Computed values

| crystal | symmetry | system | functional | remark | result | measured |
|---|---|---|---|---|---|---|
| MgMo3F20(0001) slab | P-3, No. 147 | - | r2SCAN+U+rVV10 | - | surface semilocal electron affinity 6.48 eV; surface semilocal ionisation energy 10.59 eV | - |
| ZnSnF6(01-12) slab | R-3, No. 148 | terminated by a half layer of F over 2 F and ZnSn, from the bulk band edges | HSE06 | - | surface ionization energy 11.95 eV | - |
| Zr2CoPt3Si4 | P-4m2, No. 115 | - | r2SCAN | metallic, and in good metals electrons carry most of the heat | bulk over shear modulus 2.02; longitudinal sound speed 5.51 km/s; transverse sound speed 3.01 km/s; mean sound speed 3.36 km/s; Debye temperature 401 K; minimum lattice thermal conductivity 1.0 W/(m K) | - |
| HfNi5P2 | Immm | - | r2SCAN | - | states at the Fermi level per eV per atom of its element (Hf 5d) 0.60; states at the Fermi level per eV per atom of its element (Ni 3d) 0.79; states at the Fermi level per eV per atom of its element (P 3p) 0.35 | - |
| KLaMo2O8 | P-3m1, No. 164 | - | r2SCAN | - | electrons per atom (filled shells, Mo 4d) 3.4; band centre from the valence band top (filled shells, Mo 4d) -3.08 eV; electrons per atom (filled shells, O 2p) 4.7; band centre from the valence band top (filled shells, O 2p) -1.39 eV | - |
| C7H7Cl2NO2S | P-1, No. 2 | - | r2SCAN+rVV10 | - | energy of formation -0.27 eV per atom | - |
| Sc6SiP2Se3 | C2/m, No. 12 | - | r2SCAN | - | states at the Fermi level per eV per atom of its element (Sc 3d) 0.56; states at the Fermi level per eV per atom of its element (Si 3p) 0.10; states at the Fermi level per eV per atom of its element (P 3p) 0.052; states at the Fermi level per eV per atom of its element (Se 4p) 0.064 | - |
| InMo3Se3 | P63/m, No. 176 | - | r2SCAN+rVV10 | - | volume 21.9 Å³ per atom | - |
| Rb2TeSe4 | C2/m, No. 12 | negative charge carriers (e⁻) | r2SCAN+SOC | The undoped crystal's own electrons and holes change the coefficient by 10 μV/K or more up to 10¹⁸ per cm³ at 900 K, and the second set's often at heavier doping and lower temperature too. Those values hang on the gap, and on giving electrons and holes the same relaxation time. r2SCAN usually makes a gap too narrow. HSE06 gives these bands a gap of 1.62 eV | Seebeck coefficient at 900 K (doping 1e+18 per cm³) -646 μV/K; Seebeck coefficient at 900 K (doping 1e+19 per cm³) -494 μV/K; Seebeck coefficient at 900 K (doping 1e+20 per cm³) -300 μV/K; Seebeck coefficient at 900 K (doping 1e+21 per cm³) -127 μV/K | - |
| Sr4Se3S | P4/mmm | Cr on Sr's site, site 2h at 0.5 0.5 0.25 | r2SCAN+rVV10 with HSE06 band edges | - | zero phonon line (electron capture at charge +1) 1.76 eV; relaxation energy (electron capture at charge +1) 0.75 eV; mean phonon energy (electron capture at charge +1) 17 meV; lower bound on the Huang Rhys factor (electron capture at charge +1) 43.0; classical barrier to nonradiative capture (electron capture at charge +1) 0.34 eV; emission peak if radiative (electron capture at charge +1) 1.02 eV | - |
| Ca2Ni3RhP4 | P-4m2, No. 115 | - | r2SCAN | - | resistivity times mean free path along worst axis 33.8 ×10⁻¹⁶ Ω m² | - |
| Co5RhS8 | F-43m, No. 216 | - | r2SCAN | - | field gradient Vzz (Rh) 0.00 ×10²¹ V/m² | - |
| AgMg2GaSe4 | I-42m, No. 121 | negative charge carriers (e⁻) | r2SCAN+SOC | - | highest power factor over relaxation time (300 K) 1.7 ×10¹⁰ W/(m K² s); highest power factor over relaxation time (600 K) 4.6 ×10¹⁰ W/(m K² s); highest power factor over relaxation time (900 K) 8.2 ×10¹⁰ W/(m K² s) | - |
| La5GeBi2 | Pnma, No. 62 | - | r2SCAN+rVV10 | - | electrons per atom (filled shells, Ge 4p) 2.9; band centre from the Fermi level (filled shells, Ge 4p) -1.79 eV; electrons per atom (filled shells, Bi 6s) 1.6; band centre from the Fermi level (filled shells, Bi 6s) -10.91 eV; electrons per atom (filled shells, Bi 6p) 3.6; band centre from the Fermi level (filled shells, Bi 6p) -2.50 eV | - |
| NiSO4 | Cmcm, No. 63 | - | HSE06 | - | sizes of the largest moments within atomic spheres (Ni) 1.74 μB | ordered moment 2.1 μB (orthorhombic, for Ni, 4.2 K) |
| Ce2CS | R-3m, No. 166 | - | HSE06 | - | sizes of the largest moments within atomic spheres (Ce) 0.94 μB | - |
| Sc2Pt9Ge | P4/mmm, No. 123 | - | r2SCAN | - | nearest neighbours (Pt–Ge) 2.78 Å; nearest neighbours (Pt–Pt) 2.78 Å; nearest neighbours (Sc–Pt) 2.80 Å | - |
| Mg2PN3 | Cmc21 | - | r2SCAN | - | lattice thermal conductivity along a at 300 K by the Boltzmann equation in r2SCAN 22.60 W/(m K); lattice thermal conductivity along b at 300 K by the Boltzmann equation in r2SCAN 28.67 W/(m K); lattice thermal conductivity along c at 300 K by the Boltzmann equation in r2SCAN 31.63 W/(m K); free path beyond which half of the heat is carried at 300 K by the Boltzmann equation in r2SCAN 104.2 nm; mean lattice thermal conductivity with one isotope of each element at 300 K by the Boltzmann equation in r2SCAN 28.33 W/(m K); share of the heat-carrying phonons' scattering that is by four-phonon collisions at 300 K by the Boltzmann equation in r2SCAN 6.0 % | - |
| rhombohedral AgBiSe2 | - | Se self-interstitial (Se_i), at the allowed chemical potentials that minimize its formation energy | r2SCAN with HSE06 band edges | further charges may be stable | formation energy with Fermi level at valence band top (charge 0) 1.33 eV; formation energy with Fermi level at valence band top (charge -2) 3.22 eV | - |
| CuCdBr4 | P21/c, No. 14 | - | r2SCAN+rVV10 shifted to the HSE06 gap | - | refractive index at 589 nm (along b) 2.46; refractive index at 589 nm (nearly perpendicular to the ab plane) 2.52; refractive index at 589 nm (at 4° from a) 2.64 | - |
| Bi2Ge2S5 | P-3m1 | (0001) surface, ending in S over Bi | r2SCAN+rVV10 | - | surface energy 0.15 J/m² | - |
| SrCaPbCl6 | P42nm, No. 102 | - | r2SCAN+rVV10 shifted to the HSE06 gap | - | refractive index at 589 nm (across c) 1.78; refractive index at 589 nm (along c) 1.82 | - |
| AlB3Sb4 | R3m, No. 160 | - | PBEsol | - | density of states within about 0.2 eV of the Fermi level 0.149 states/eV per atom | - |
| Y2RhPd | P4/mmm | - | r2SCAN | - | energy of formation -0.88 eV per atom | - |
| YbGaGe | P63/mmc, No. 194 | - | r2SCAN | - | mean interband ε2 from 800 to 2500 nm 24 | - |
| TiMoRe2 | Fm-3m, No. 225 | - | r2SCAN | - | density 14.24 g/cm³; energy above competing phases -30 meV/atom; cohesive energy 6.61 eV/atom; states at Fermi level 0.32 per eV per atom | - |
| Ba2GaNbO6 | Fm-3m | - | MACE-MPA-0 (machine-learned potential) | - | shear modulus (Hill average) 75.19 GPa; Young's modulus (Hill average) 191.4 GPa; Poisson's ratio (Hill average) 0.273; longitudinal speed of sound in a polycrystal 6.082 km/s; transverse speed of sound in a polycrystal 3.399 km/s; elastic Debye temperature 471.9 K | - |
| ZnNiO(AsO4) | Pnma, No. 62 | - | r2SCAN+U | - | site moments (Ni) 1.10 μB | - |
| Sc3AsTe2 | C2/c, No. 15 | - | r2SCAN | - | nearest neighbours (Sc–As) 2.70 Å; nearest neighbours (Sc–Te) 2.89 Å | - |
| Föppl-structure Li2O2 | - | C replacing O (CO) | r2SCAN with HSE06 band edges | further charges may be stable | unpaired electrons (charge +1) 1; unpaired electrons (charge 0) 0.00; unpaired electrons (charge -2) 0.00 | - |
| TlNpCl5 | C2/c, No. 15 | - | r2SCAN+U | - | sizes of spin moments (with spin-orbit coupling, Np) 2.71 μB | - |
| CoAl(110)/BaO(110) (rock salt type) interface | - | - | r2SCAN+rVV10 with HSE06 band edges | - | electron barrier 0.70 eV | - |